Computed values

AuGaSn (P4/nmm, tetragonal) was studied in r²SCAN, where its transport spin polarisation Pt (negative for minority spin) equals 0.00 %, its minimum plasma frequency over all directions equals 5.89 eV, its intraband plasma frequency maximised over crystal directions equals 6.64 eV, its ρλ equals 13.1 10⁻¹⁶ Ω m², its resistivity–mean free path product along the most favorable axis equals 12.4 10⁻¹⁶ Ω m² and its (ρλ)_max (worst axis) equals 15.0 10⁻¹⁶ Ω m².

Within r²SCAN, Ag2ZnSiO4 (I-4, tetragonal) is found to have a static dielectric constant of 10.4.

Within r²SCAN+rVV10, half-Heusler ThRhSb is found to have an energy above hull (E_hull) of 0.0 meV atom⁻¹, a cohesive energy of 6.15 eV atom⁻¹, a ρ_calc of 10.18 g/cm³ and a formation energy per atom including spin-orbit coupling of -1.160 eV atom⁻¹.

Ta3Ga2 (P4/mbm, tetragonal) was studied in r²SCAN, where its strain at ultimate tensile strength (UTS) equals 28 % and its theoretical tensile strength along c equals 35.7 GPa.

V2SiO7 (P6_3/m, hexagonal) was studied in r²SCAN, where its stiffness matrix element C11 equals 91.8 GPa, its stiffness matrix element C12 equals -21.6 GPa, its stiffness matrix element C13 equals 27.8 GPa, its stiffness matrix element C33 equals 178 GPa and its stiffness matrix element C44 equals 23.0 GPa.

Within r²SCAN+rVV10, the (010) surface plane of CsCuS4 (P2_12_12_1, orthorhombic) (top layer S, then CuS, from the bulk band edges) is found to have a surface EA of 3.04 eV.

CoCu2Al3 (P4/mmm, tetragonal) was studied in r²SCAN, where its relative change in magnetic moment per unit volumetric strain, (dM/M)/(dV/V) equals 1.31 and its modulus of hydrostatic compression equals 149 GPa.

La12Fe6In (Im-3, cubic) was studied in r²SCAN, where its number of interstitial electrons per formula unit equals 0.40.